When Ti₂Co₂Ni in Cmcm is calculated with r2SCAN meta-GGA, the average QTAIM charge of Ti is 1.34 e, the average QTAIM charge of Co is -0.81 e and the average QTAIM charge of Ni is -1.06 e.
We ran r2SCAN meta-GGA on ScMgHfZr₃ in P2₁/m and found that its average QTAIM charge of Sc is 0.93 e, its average QTAIM charge of Mg is 1.09 e, its average QTAIM charge of Hf is -1.36 e and its average QTAIM charge of Zr is -0.22 e.
When LuAu₂ in I4/mmm is calculated with r2SCAN meta-GGA, the average QTAIM charge of Lu is 1.77 e and the average QTAIM charge of Au is -0.89 e.
We ran r²SCAN+rVV10 on C₁₅H₁₄N₂O₄ in C2/c and found that its average QTAIM charge of C is 0.42 e, its average QTAIM charge of H is 0.08 e, its average QTAIM charge of O is -1.19 e and its average QTAIM charge of N is -1.30 e.
We ran r²SCAN+rVV10 on C15H13Br3N2O3 in P-1 and found that its average QTAIM charge of C is 0.20 e, its average QTAIM charge of H is 0.20 e, its average QTAIM charge of O is -1.21 e, its average QTAIM charge of N is -0.85 e and its average QTAIM charge of Br is -0.08 e.
We ran r2SCAN meta-GGA on Ti4V2Ge3C3 in C2/c and found that its average QTAIM charge of Ti is 1.53 e, its average QTAIM charge of V is 1.27 e, its average QTAIM charge of Ge is -0.95 e and its average QTAIM charge of C is -1.93 e.
We ran r2SCAN meta-GGA on SrRhIrGe₂ in P4/nmm and found that its average QTAIM charge of Sr is 1.41 e, its average QTAIM charge of Rh is -0.61 e, its average QTAIM charge of Ir is -1.23 e and its average QTAIM charge of Ge is 0.22 e.
We ran r2SCAN meta-GGA on BaInGa₂Sn in Imm2 and found that its average QTAIM charge of Ba is 1.28 e, its average QTAIM charge of In is -0.10 e, its average QTAIM charge of Ga is -0.30 e and its average QTAIM charge of Sn is -0.59 e.
We ran r2SCAN meta-GGA on ScMgPtCu in F-43m and found that its average QTAIM charge of Sc is 1.62 e, its average QTAIM charge of Mg is 1.58 e, its average QTAIM charge of Pt is -2.34 e and its average QTAIM charge of Cu is -0.86 e.
We ran r2SCAN meta-GGA on Zr₃Ga₃Al in C2/m and found that its average QTAIM charge of Zr is 1.30 e, its average QTAIM charge of Ga is -1.52 e and its average QTAIM charge of Al is 0.65 e.
We ran r2SCAN meta-GGA on SrMgNiH₄ in P2₁3 and found that its average QTAIM charge of Sr is 1.48 e, its average QTAIM charge of Mg is 1.61 e, its average QTAIM charge of Ni is -0.54 e and its average QTAIM charge of H is -0.64 e.
When hcp cadmium is calculated with r2SCAN meta-GGA, the average QTAIM charge of Cd is 0.00 e.
We ran r²SCAN+rVV10 on Tl₂CaInCl₅ in Cmc2₁ and found that its average QTAIM charge of Tl is 0.73 e, its average QTAIM charge of Ca is 1.60 e, its average QTAIM charge of In is 0.77 e and its average QTAIM charge of Cl is -0.76 e.
When Ni₃Sn₄ in R3̄m is calculated with r2SCAN meta-GGA, the average QTAIM charge of Ni is -0.46 e and the average QTAIM charge of Sn is 0.35 e.
When Ba₂MgB₂S₆ in C2/m is calculated with r2SCAN meta-GGA, the average QTAIM charge of Ba is 1.53 e, the average QTAIM charge of Mg is 1.71 e, the average QTAIM charge of B is 1.77 e and the average QTAIM charge of S is -1.39 e.
When Ba₃CaGe₂ in Ibam is calculated with r2SCAN meta-GGA, the average QTAIM charge of Ba is 1.10 e, the average QTAIM charge of Ca is 1.29 e and the average QTAIM charge of Ge is -2.30 e.
We ran r2SCAN meta-GGA on Sc₂O₂Se in Fddd and found that its average QTAIM charge of Sc is 2.02 e, its average QTAIM charge of O is -1.38 e and its average QTAIM charge of Se is -1.28 e.
When C₁₀H₁₀Cl₂N₂O₈ in P2₁/c is calculated with r²SCAN+rVV10, the average QTAIM charge of C is 0.22 e, the average QTAIM charge of H is 0.23 e, the average QTAIM charge of O is -1.06 e, the average QTAIM charge of N is -1.35 e and the average QTAIM charge of Cl is 3.32 e.
We ran r2SCAN meta-GGA on Y₄Cu₃O₄S₄ in I4̄2m and found that its average QTAIM charge of Y is 2.17 e, its average QTAIM charge of Cu is 0.49 e, its average QTAIM charge of O is -1.40 e and its average QTAIM charge of S is -1.13 e.
When EuI₃O₉ in P2₁/c is calculated with r2SCAN meta-GGA, the average QTAIM charge of Eu is 2.23 e, the average QTAIM charge of I is 2.72 e and the average QTAIM charge of O is -1.15 e.
We ran r2SCAN meta-GGA on ZnV₄S₈ in F4̄3m and found that its average QTAIM charge of Zn is 0.96 e, its average QTAIM charge of V is 1.57 e and its average QTAIM charge of S is -0.90 e.
We ran r²SCAN+U+rVV10 on NH4CoPO4·H2O in Pmn21 and found that its average QTAIM charge of N is -1.22 e, its average QTAIM charge of H is 0.55 e, its average QTAIM charge of Co is 1.46 e, its average QTAIM charge of P is 3.86 e and its average QTAIM charge of O is -1.48 e.
When La₅YSn₃ in P6₃/mcm is calculated with r2SCAN meta-GGA, the average QTAIM charge of La is 0.93 e, the average QTAIM charge of Y is 1.09 e and the average QTAIM charge of Sn is -1.92 e.
When SiBiP in Pc is calculated with r²SCAN+rVV10, the average QTAIM charge of Si is 1.46 e, the average QTAIM charge of Bi is 0.11 e and the average QTAIM charge of P is -1.57 e.